With r2SCAN, we obtain for Sc4SiS2 (R-3m, no. 166) a calculated band-gap energy of 0.00 eV.

With r2SCAN, we obtain for Y2Si4CN6 (P21/c, no. 14) a maximum phonon frequency of 1035 cm⁻¹, a highest Γ-point LO phonon wavenumber of 1035 cm⁻¹, a first moment of the normalized phonon density of states of 516 cm⁻¹, an equivalent Debye temperature for the first phonon frequency moment of 990 K, a maximum phonon gap width Δω_max of 17 cm⁻¹ and a ZPE of 96.0 meV atom⁻¹.

Calculations on B4CO4 (I-4) with r2SCAN shifted to the HSE06 gap yield a refractive index n (λ → ∞) of 1.87, a high-frequency dielectric constant ε_∞ of 3.50, a n at 589 nm of 1.89, a long-wavelength birefringence of 0.003, a double refraction for 589 nm light of 0.003 and an Abbe number V_d of 87.

Calculations on the strontium calcium tin nitride Sr6CaSn3N2 (Cmmm, no. 65) with r2SCAN yield a ρλ figure of merit along the worst transport axis of 633 ×10⁻¹⁶ Ω m².

With r2SCAN, we obtain for the silver rhodium fluoride AgRhF5 (C2/c, no. 15) an elastic stiffness C44 of 2.7 GPa, an elastic stiffness C55 of 16.8 GPa, an elastic stiffness C66 of 6.2 GPa, an elastic stiffness C15 of -1.1 GPa, an elastic stiffness C25 of 2.9 GPa and an elastic stiffness C35 of -17.0 GPa.

Calculations on the niobium gallium carbide Nb4GaC3 (P63/mmc, no. 194) with PBEsol+DMFT at 600 K with a fixed double counting, paramagnetic yield a band gap of the paramagnetic state from DMFT of 0.0 eV, a m*/m_DFT from DMFT of 1.07, a γ per formula unit (DMFT) of 6.3 mJ/(mol K²), a largest unscreened (instantaneous) local moment along one axis within DMFT of 1.69 μ_B and a max. long-lived local moment m_z (DMFT, PM phase) of 0.00 μ_B.

Calculations on Y8SnBi3Te4 (R-3m) with r2SCAN+rVV10 yield an absorptive part of the interband relative permittivity at 0.5 eV of 0.98, an absorptive part of the interband relative permittivity at 0.75 eV of 0.50, an absorptive part of the interband relative permittivity at 1 eV of 1.5, an absorptive part of the interband relative permittivity at 1.25 eV of 3.5, an absorptive part of the interband relative permittivity at 1.5 eV of 5.1 and an absorptive part of the interband relative permittivity at 2 eV of 8.2.

With r2SCAN+rVV10, we obtain for C10H10B2N4 (P21/m, no. 11) a mean atoms-in-molecules (AIM) basin volume for C of 12.8 Å^3, a mean atoms-in-molecules (AIM) basin volume for H of 8.0 Å^3, a mean atoms-in-molecules (AIM) basin volume for B of 2.5 Å^3 and a mean atoms-in-molecules (AIM) basin volume for N of 11.0 Å^3.

With r2SCAN, we obtain for the neodymium iridium boride NdIr3B2 (P6/mmm, no. 191) a volume per atom of 13.7 Å^3/atom.

With r2SCAN+U, we obtain for the strontium lead manganese oxide Sr2PbMnO6 (P21/c, no. 14) an electron m* (∥ b) of 0.71 m_0, a m_e* (5° from [001]) of 0.78 m_0 and an electron effective mass at 5° from the normal to the bc plane of 0.86 m_0.

Calculations on La2YSn7 intermetallic (Cmmm, no. 65) with r2SCAN yield a calculated band gap with SOC of 0.00 eV.

Calculations on Zn2(O2)F4 (Cm, no. 8) with r2SCAN+rVV10 yield an electron effective mass along a of 3.2 m_0 and an electron m* (∥ b) of 7.2 m_0.

Calculations on AgTeO4 (P2/m, no. 10) with r2SCAN+rVV10 yield a distance to the convex hull of 95 meV atom⁻¹, an E_coh of 3.54 eV per atom, a density ρ of 6.34 g/cm³ and a formation enthalpy with spin-orbit coupling of -0.689 eV per atom.

With r2SCAN+rVV10, we obtain for tetragonal ZnGeAs2(100) on top of tetragonal AlGaAs2(001) [zincblende (100)], fit 3 (remark: not checked against measurements) a band offset VBM(ZnGeAs2) − VBM(AlGaAs2) of 0.38 eV and a band offset CBM(ZnGeAs2) − CBM(AlGaAs2) of -0.40 eV.

Calculations on ordered Sn0.75Ge0.25S0.5Se1.5 (P3m1, no. 156) with TM yield a calculated band-gap energy of 0.18 eV.

Calculations on P on Si's site in Mg3Al2Si3O12 (Ia-3d) (in the growth that favours it most) with r2SCAN with HSE06 band edges yield a defect formation energy E^f for a mid-gap Fermi level of -0.10 eV.